Simulation summary

We ran r²SCAN+D3(BJ) on a sheet of Hf2VS6 (space group R-3) (2 layers) and found that its cleavage energy is 0.4 J/m2.
When a sheet of Sb2S2Te (space group R3m) (1 layer) is calculated with PBEsol+D3(BJ)-ATM, the cleavage energy is 0.6 J/m2.
We ran r²SCAN+rVV10 on a sheet of PbClI (space group P3m1) (1 layer) and found that its cleavage energy is 0.2 J/m2.
When a nanosheet of rhombohedral CdCl2 (space group R-3m, rhombohedral) (2 layers) is calculated with PET-MAD-S 1.6+D3(BJ) (machine-learned potential), the cleavage energy is 0.2 J/m2.
When a sheet of AsO2 (space group Pnma) (2 layers) is calculated with rev-vdW-DF2, the cleavage energy is 0.9 J/m2.
When a nanosheet of orthorhombic ZrSnS3Se (space group Pmn21, orthorhombic) (2 layers) is calculated with r²SCAN+D3(BJ), the cleavage energy is 0.3 J/m2.
We ran rev-vdW-DF2 on a nanosheet of hexagonal PtS2 (space group P63mc, hexagonal) (1 layer) and found that its cleavage energy is 0.3 J/m2.
When a sheet of HfSe3 (space group P21/m) (3 layers) is calculated with r²SCAN+D3(BJ), the cleavage energy is 0.4 J/m2.
We ran rVV10 on a nanosheet of monoclinic In8Te2Se3S3 (space group Cm, monoclinic) (2 layers) and found that its cleavage energy is 0.3 J/m2.
We ran MACE-MPA-0+D3(BJ) (machine-learned potential) on a nanosheet of monoclinic LiTlCl4 (space group C2/m, monoclinic) (2 layers) and found that its cleavage energy is 0.2 J/m2.
We ran r²SCAN+D3(BJ) on a nanosheet of rhombohedral SbP (space group R3m, rhombohedral) (1 layer) and found that its cleavage energy is 0.5 J/m2.
When a sheet of Al2Te5 (space group C2/m) (2 layers) is calculated with HSE06+D3, the cleavage energy is 0.2 J/m2.
When a nanosheet of orthorhombic MgSn2O3 (space group Pmm2, orthorhombic) (1 layer) is calculated with HSE06+D3, the cleavage energy is 0.3 J/m2.
We ran rVV10 on a nanosheet of monoclinic Sb6S3Se2Te4 (space group Cm, monoclinic) (2 layers) and found that its cleavage energy is 0.4 J/m2.
When a sheet of TiSnPtS6 (space group R3) (4 layers) is calculated with rVV10, the cleavage energy is 0.4 J/m2.
When a nanosheet of orthorhombic Ga2S3 (space group Cmc21, orthorhombic) (1 layer) is calculated with PET-OMAD-S+D3(BJ) (machine-learned potential), the cleavage energy is 0.5 J/m2.
We ran MACE-MPA-0+D3(BJ) (machine-learned potential) on a sheet of NbS2Br2 (space group C2/m) (3 layers) and found that its cleavage energy is 0.4 J/m2.
We ran rev-vdW-DF2 on a sheet of Ge2SeTe (space group Pmc21) (2 layers) and found that its cleavage energy is 0.4 J/m2.
When a nanosheet of rhombohedral SrGe2P2 (space group R-3m, rhombohedral) (1 layer) is calculated with BEEF-vdW, the cleavage energy is 0.4 J/m2.
When a nanosheet of monoclinic SnGeSe2 (space group P21/c, monoclinic) (2 layers) is calculated with rVV10, the cleavage energy is 0.5 J/m2.
When a nanosheet of monoclinic GeBiGaTe4 (space group C2/m, monoclinic) (2 layers) is calculated with rVV10 (remark: doubtful: the cells may differ in a second way, such as a distortion that only some of them made, so their differences needn't come from the stated change), the cleavage energy is 0.1 J/m2.
We ran r²SCAN+D3(BJ) on a nanosheet of monoclinic TiMoReS6 (space group Cm, monoclinic) (1 layer) and found that its cleavage energy is 0.5 J/m2.
When a sheet of GeS (space group P63mc) (3 layers) is calculated with rVV10, the cleavage energy is 0.7 J/m2.
We ran rVV10 on a nanosheet of monoclinic Ti2VSe6 (space group C2/m, monoclinic) (2 layers) and found that its cleavage energy is 0.4 J/m2.
We ran HSE06+D3 on a nanosheet of orthorhombic Sc2O2ClBr (space group Pmm2, orthorhombic) (2 layers) and found that its cleavage energy is 0.2 J/m2.
We ran r²SCAN+D3(BJ) on a sheet of Sb4STe5 (space group C2/m) (1 layer) and found that its cleavage energy is 0.3 J/m2.